Sc3MoO6 (R-3) was studied in r2SCAN+U, where its average on-site force constant of Sc equals 248 N/m, its average on-site force constant of Mo equals 400 N/m and its average on-site force constant of O equals 197 N/m.
Hole carriers in CuCdAlTe3 (Cm) was studied in HSE06 with spin–orbit coupling, where its maximum power factor divided by relaxation time at 300 K equals 6.1 ×10¹⁰ W/(m K² s), its maximum power factor divided by relaxation time at 600 K equals 19 ×10¹⁰ W/(m K² s) and its maximum power factor divided by relaxation time at 900 K equals 32 ×10¹⁰ W/(m K² s).
The (101) surface of Ca3Pd2Cu (Pnma) was studied in RPBE, where its RPBE ΔE_ads(*N) equals 0.08 eV.
PdCrTiO6 (P42nm) (at 300 K) was studied in r²SCAN, where its frequency at which the normalised accumulated lattice thermal conductivity reaches 50% equals 89 cm-1 and its frequency at which the normalised accumulated lattice thermal conductivity reaches 90% equals 250 cm-1.
Within r²SCAN, La3Pd2Zn4 (C2/m) is found to have a mean La Bader volume of 23.1 Å^3, a mean Pd Bader volume of 25.9 Å^3 and a mean Zn Bader volume of 20.5 Å^3.
CdSc2SnO6 (R3) (-1% uniaxial strain along [0001]) was studied in PBEsol, where its optical absorption threshold at 10 per micron equals 3.860 eV, its R at 589 nm equals 15.59 %, its refractive index n (λ = 589 nm) equals 2.305, its extinction coefficient at 589 nm equals 0.000, its refractive index n (λ = 193 nm) equals 2.020 and its extinction coefficient at 193 nm equals 1.389.
AlB2N3 (P63/mcm) was studied in r2SCAN+rVV10, where its cell volume per atom equals 11.0 Å³/atom.
Tl2ThCl6 (P21/c) was studied in r2SCAN shifted to the HSE06 gap with spin–orbit coupling, where its absorption threshold for vertical transitions at α = 1 μm⁻¹ equals 5.11 eV, its calculated offset of the absorption onset above the band gap equals 0.10 eV, its absorption threshold for vertical transitions at α = 10 μm⁻¹ equals 5.23 eV, its direct optical absorption coefficient α at λ = 589 nm equals 0.00 per μm and its maximum theoretical PV efficiency for a 0.5-micrometer-thick absorber (direct absorption only) equals 0.0 %.
Within r²SCAN, the 193Ir Mössbauer spectrum of LaRuIrGa2 (I-4m2) is found to have an isomer shift (IS) at the Ir site relative to Ir metal of 0.03 mm/s.
Within r2SCAN with spin–orbit coupling, holes in ilmenite-type MgSnO3 (R-3) is found to have a maximum power factor divided by relaxation time at 300 K of 29 ×10¹⁰ W/(m K² s), a maximum power factor divided by relaxation time at 600 K of 41 ×10¹⁰ W/(m K² s) and a maximum power factor divided by relaxation time at 900 K of 42 ×10¹⁰ W/(m K² s).
Within r2SCAN+rVV10, SrRhPdBi2 (P21/m) is found to have a cell volume per atom of 24.6 Å³/atom.
Within r2SCAN+U, BaNiTeO6 (P312) (at 300 K) is found to have a κL ∥ a (within one 100 nm grain) of 7.9 W/m·K, a phonon thermal conductivity in the b direction inside one 100 nm grain of 7.9 W/m·K and a κL along c in a single 100 nm grain of 3.3 W/m·K.
Cu2ZnSiTeSe3 (Cm) was studied in r²SCAN, where its optical dielectric constant equals 9.10, its ionic contribution to the dielectric constant equals 2.30, its refr. index equals 3.02, its double refraction equals 0.127, its sub-bandgap reflectance equals 0.252 and its αel equals 31.2 Å³ per formula unit.
MnFePt3 (C2/c) was studied in r²SCAN, where its manganese 3d density of states at the Fermi energy per eV per manganese atom equals 0.19, its iron 3d density of states at the Fermi energy per eV per iron atom equals 0.68 and its platinum 5d density of states at the Fermi energy per eV per platinum atom equals 0.40.
TlCuZrS3 (Cmcm) was studied in r2SCAN+rVV10, where its cell volume per atom equals 21.1 Å³/atom.
Within r²SCAN, K2SnF6·H2O (Fddd) is found to have a m*_DOS (electrons) of 0.72 mₑ, an effective conduction band density of states (300 K) of 1.5e+19 per cm³, an energy separation to the next conduction band of 0.85 eV, an effective hole mass for density of states calculations of 31 mₑ, a Nv at 300 K of 4.3e+21 per cm³ and an energy separation between the two highest valence bands of 0.00 eV.
Zr3TiO8 (I-42m) was studied in r²SCAN, where its r2SCAN electronic dielectric constant equals 5.25.
NaHoO2 (R-3m) was studied in PBEsol+U, where its maximum local spin moment equals 3.938 Bohr magnetons.
MgHgSe2 (P-4m2) was studied in r2SCAN+rVV10, where its F_vib including zero-point energy at 50 K equals 25 meV/atom, its F_vib including zero-point energy at 100 K equals 18 meV/atom, its F_vib including zero-point energy at 200 K equals -9 meV/atom, its F_vib including zero-point energy at 298 K equals -47 meV/atom, its F_vib including zero-point energy at 600 K equals -206 meV/atom and its F_vib including zero-point energy at 1000 K equals -477 meV/atom.
Within r²SCAN, AgCrTeO6 (Cc) is found to have an elastic constant C46 of -2.4 GPa.
Ba4MnGa2S6F4 (Cmce) was studied in HSE06, where its calculated energy band gap equals 3.88 eV.
Within r²SCAN, ScMgRhCu (F-43m) is found to have a modulus of rigidity of 33.8 GPa, a tensile modulus of 92.0 GPa, a Poisson coefficient of 0.36, a crystal density of 6.17 g cm⁻³, a bulk modulus under hydrostatic loading of 110 GPa and an A^U of 1.0.
Within r²SCAN, Mn4NiPt5 (Pmmm) is found to have a ħω_p of 2.95 eV, an RMS Fermi velocity of 3.20 ×10⁵ m/s, a product of electrical resistivity ρ and carrier mean free path λ of 21.5 ×10⁻¹⁶ Ω m², a minimum unscreened plasma frequency of 2.65 eV, a plasma frequency along the direction where it is highest of 3.39 eV and a resistivity × MFP along the best axis of 17.6 ×10⁻¹⁶ Ω m².
Within r²SCAN, KAg5Cl6 (C2/m) is found to have a dNN(Ag–Cl) of 2.63 Å and a dNN(K–Cl) of 3.01 Å.